Q: What does DFT (PBE) give for ZrGeSi₂N₄O₂ (#1)?
A: The cell volume (10 atoms) is 143.5 Å³.

Q: What does DFT (PBE) give for Be2YN2Cl (P-6m2)?
A: The cell volume (6 atoms) is 71.36 Å³ and the volume per atom is 11.89 Å³.

Q: What does BEEF-vdW give for MnFeIr2Co2In2 (P-4m2)?
A: The cell volume (8 atoms) is 119.1 Å³.

Q: What does DFT (PBE) give for AlNaCs₂As₂ (#72)?
A: The cell volume (Z = 4) is 780.7 Å³.

Q: What does DFT (PBE) give for Re₂Gd₃B₁₀ (#10)?
A: The cell volume is 164.6 Å³ and the number of atoms in the cell is 15.

Task: estimate the DFT (PBEsol) result for Cu8Ga (I4/mmm).
Answer: cell volume (Z = 2) 210.0 Å³

Task: estimate the DFT (r2SCAN) result for Al₇Ag₂Y₂La (#166).
Answer: cell volume (hexagonal axes) 717.5 Å³, number of formula units Z 3 and volume per atom 19.93 Å³

Q: What does MACE-MPA-0 (machine-learned potential) give for cubic perovskite BaRuO3 (Pm-3m)?
A: The cell volume (5 atoms) is 67.10 Å³.